crystal & symmetry & case & functional & remark & result \\
\hline
YNaSe$_{2}$ & P$\bar{3}$m1 & - & r2SCANh & - & theoretical lowest direct bandgap 3.636 eV \\
BaPbAu$_{2}$As$_{2}$ & P$\bar{3}$m1 & -0.8% equibiaxial strain in (11$\bar{2}$0) & DFT-PBEsol & - & cell volume per atom 24.3 Å³ per atom \\
Na$_{2}$CrO$_{4}$ & Cmcm & - & DFT-r2SCAN & - & theoretical energy gap 3.12 eV \\
ZnMnTeO$_{6}$ & P$\bar{3}$1c & - & r2SCAN+U & - & vibrational contribution to the free energy at 50 K 76 meV atom⁻¹; vibrational contribution to the free energy at 100 K 74 meV atom⁻¹; vibrational contribution to the free energy at 200 K 67 meV atom⁻¹; vibrational contribution to the free energy at 298 K 54 meV atom⁻¹; vibrational contribution to the free energy at 600 K -22 meV atom⁻¹; vibrational contribution to the free energy at 1000 K -177 meV atom⁻¹ \\
TaI$_{4}$ & C2/m & - & derived from AMSET without the carriers' screening of phonons (r2SCAN's bands fitted to HSE06's, with spin-orbit coupling), and from the phonons' Boltzmann equation (r2SCAN+rVV10) & - & peak p-type ZT at 900 K with the lattice thermal conductivity scaled from 300 K 0.924 \\
FeSnF$_{6}$ & P$\bar{1}$ & - & r2SCAN+U & - & E$_{form}$ -2.68 eV atom⁻¹ \\
CdInGeSb$_{3}$ & P2$_{1}$ & - & r2SCANh & - & theoretical energy gap 1.12 eV \\
bixbyite In$_{2}$O$_{3}$ & Ia$\bar{3}$ & Si$_{\mathrm{In}}$-Va$_{\mathrm{In}}$ complex & PBE0 & the host may rearrange around Si_In–v_In(+3); the host may rearrange around Si_In–v_In(+2) & triple donor level (3+/2+) above E$_{v}$ 0.70 eV \\
InGa3ScAlN6 & R3 & neutral N vacancy (next to 3 Ga and 1 Sc), 24-atom cell, from the pure elements & DFT-r2SCAN & - & defect formation enthalpy ΔH$_{f}$ 3.68 eV \\
HfSiO$_{4}$/largely disordered BaPt interface, with 4.5 interfacial O atoms per nm² & - & - & DFT-r2SCAN & a learned potential made the glass & Φ$_{m}$,vac (separated metal slab) 2.337 eV \\
Ti$_{3}$AlP$_{4}$ & P3m1 & - & r2SCAN+rVV10 & - & ρ$_{calc}$ 3.69 g/cm^3; decomposition energy (negative if stable) 68 meV atom⁻¹; cohesive energy per atom 5.20 eV atom⁻¹; electronic density of states at the Fermi level N(E$_{F}$) 0.35 per eV per atom \\
perovskite SrRhO$_{3}$ & Pnma & - & DFT-r2SCAN & - & ρ$_{calc}$ 6.53 g/cm^3; decomposition energy (negative if stable) 20 meV atom⁻¹; cohesive energy per atom 4.97 eV atom⁻¹; electronic density of states at the Fermi level N(E$_{F}$) 0.41 per eV per atom \\
Bi2Cu3O8 & P21/c & (001) surface, ending in half a plane of Cu2O4 over BiO2 & DFT-r2SCAN & - & E$_{surf}$ 0.73 J m-2 \\
Li$_{3}$MgHf$_{12}$N$_{16}$ & Immm & - & DFT-r2SCAN & - & lowest principal plasma energy 4.36 eV; second-largest principal plasma energy ħω_p as a fraction of the largest 0.93; planar-surface α$_{s}$ 43 %; T$_{vis}$ (daylight, 10 nm thick film) 88 %; localized surface plasmon resonance quality factor −ε$_{1}$/ε$_{2}$ at 633 nm 0.10; reflectance R at λ = 633 nm 50 % \\
Pd8Al & I4/mmm & at 1.5 GPa & MACE-MPA-0 (machine-learned potential) & - & cell volume per atom 15.1 Å³ per atom \\
Fe$_{2}$Pd$_{8}$Sn & C2/m & - & DFT-r2SCAN & - & total magnetic moment per atom 0.75 μB per atom \\